Calculated properties

Al2 Ca2 O7 Si1 in P2₁ / DFT (r2SCAN) / principal EFG component Vzz at the Si site -2.80 ×10²¹ V/m² / ηQ(Si) 0.16
Ga1 Ir1 V1 in Cmcm / DFT (r2SCAN) / principal EFG component Vzz at the V site -2.63 ×10²¹ V/m² / ηQ(V) 0.06 / absolute value of eQV_zz/h at the vanadium nucleus 3.30 MHz / highest pure quadrupole resonance frequency of vanadium 0.707 MHz / principal EFG component Vzz at the Ga site 2.09 ×10²¹ V/m² / ηQ(Ga) 0.97
Ir3 Rh3 Ta2 in Pmmm / DFT (r2SCAN) / principal EFG component Vzz at the Ta site 2.42 ×10²¹ V/m² / ηQ(Ta) 1 / absolute value of eQV_zz/h at the tantalum nucleus 185 MHz / highest pure quadrupole resonance frequency of tantalum 35.5 MHz
SrTi4(PO4)6 in R-3 / DFT (r2SCAN) / principal EFG component Vzz at the Sr site -13.3 ×10²¹ V/m² / ηQ(Sr) 0.00 / absolute value of eQV_zz/h at the strontium nucleus 97.8 MHz / highest pure quadrupole resonance frequency of strontium 16.3 MHz / principal EFG component Vzz at the P site 0.85 ×10²¹ V/m² / ηQ(P) 0.29
Mn4 Ru1 Ta5 in P4/mmm / DFT (r2SCAN) / principal EFG component Vzz at the Ru site 0.73 ×10²¹ V/m² / ηQ(Ru) 0.00 / absolute value of eQV_zz/h at the ruthenium nucleus 8.14 MHz / highest pure quadrupole resonance frequency of ruthenium 2.44 MHz
Rb1 Se1 Tl1 in P3m1 / r²SCAN+rVV10 / principal EFG component Vzz at the Se site -4.82 ×10²¹ V/m² / ηQ(Se) 0.00
In1 Ir1 La1 in P6̄2m / DFT (r2SCAN) / principal EFG component Vzz at the La site 5.84 ×10²¹ V/m² / ηQ(La) 0.83 / absolute value of eQV_zz/h at the lanthanum nucleus 29.1 MHz / highest pure quadrupole resonance frequency of lanthanum 5.77 MHz / principal EFG component Vzz at the In site 5.41 ×10²¹ V/m² / ηQ(In) 0.13
Eu1 Fr1 Te3 Zn1 in Cmcm / r²SCAN+rVV10 / principal EFG component Vzz at the Fr site 10.0 ×10²¹ V/m² / ηQ(Fr) 0.52 / principal EFG component Vzz at the Eu site -0.55 ×10²¹ V/m² / ηQ(Eu) 0.18 / absolute value of eQV_zz/h at the europium nucleus 12.0 MHz / highest pure quadrupole resonance frequency of europium 3.57 MHz
Al2 Rh1 Ru1 in P4/mmm / DFT (r2SCAN) / principal EFG component Vzz at the Ru site -5.85 ×10²¹ V/m² / ηQ(Ru) 0.00 / absolute value of eQV_zz/h at the ruthenium nucleus 65.1 MHz / highest pure quadrupole resonance frequency of ruthenium 19.5 MHz / principal EFG component Vzz at the Rh site 5.32 ×10²¹ V/m² / ηQ(Rh) 0.00
Al1 Mg3 Ni4 in P4/mmm / DFT (r2SCAN) / principal EFG component Vzz at the Al site -0.06 ×10²¹ V/m² / ηQ(Al) 0.00 / absolute value of eQV_zz/h at the aluminum nucleus 0.205 MHz / highest pure quadrupole resonance frequency of aluminum 0.062 MHz
Li1 O4 Ti2 in C2/m / r²SCAN+U / principal EFG component Vzz at the Li site -0.119 ×10²¹ V/m² / ηQ(Li) 0.97 / absolute value of eQV_zz/h at the lithium nucleus 0.115 MHz / highest pure quadrupole resonance frequency of lithium 0.066 MHz
Au1 Fe6 Pd12 in R3̄ / DFT (r2SCAN) / principal EFG component Vzz at the Fe site -1.73 ×10²¹ V/m² / ηQ(Fe) 0.64